With r²SCAN+SOC, we obtain for electrons in Mg3ZnTe4 (P-43m) a maximum PF/τ at room temperature of 3.7 ×10¹⁰ W/(m K² s), a maximum PF/τ at 600 K of 9.9 ×10¹⁰ W/(m K² s) and a maximum PF/τ at 900 K of 22 ×10¹⁰ W/(m K² s).
With r²SCAN+rVV10, we obtain for C8H22N8NiO10 (P-1) an average partial charge on nickel by Bader partitioning of 1.39 e, an average partial charge on carbon by Bader partitioning of 1.29 e, an average partial charge on oxygen by Bader partitioning of -1.27 e, an average partial charge on nitrogen by Bader partitioning of -1.07 e and an average partial charge on hydrogen by Bader partitioning of 0.44 e.
Calculations on orthorhombic Cs₂P₂S₆ (Immm, #71) with r²SCAN+rVV10 yield a second-order elastic constant C44 of 9.3 GPa, a second-order elastic constant C55 of 5.6 GPa and a second-order elastic constant C66 of 4.6 GPa.
Calculations on monoclinic silver cobalt telluride AgCoTe₄ (C2/m, #12) with r²SCAN+rVV10 yield a heat of formation of -0.08 eV/atom.
Calculations on trigonal indium gallium scandium nitride In₄GaScN₆ (P3, #143) (lattice parameters set to In₄GaAlN₆ values) with r2SCAN meta-GGA yield a CBM effective mass of 0.19 m0.
With r²SCAN+DMFT at 600 K with a fixed double counting, we obtain for YMnNi4 (F-43m) (double counting: fixed, bands: r2scan, kelvin: 600) a spectral weight on magnetic ions normalised to the total at the poorer edge of the DMFT energy gap, assigned 0 if there is no gap or a broad band sets it of 0.00 % and an average long-lived magnetic moment of the Mn atoms from DMFT of 3.84 Bohr magnetons.
With HSE06 hybrid DFT, we obtain for hexagonal yttrium tantalum nitride YTaN₂ (P6₃/mmc, #194) a N(E) within ~0.4 eV of EF of 0.022 states/eV per atom.
With r²SCAN+U, we obtain for orthorhombic rubidium iron fluoride RbFeF₄ (Pbcm, #57) a density of 3.93 g/cm3.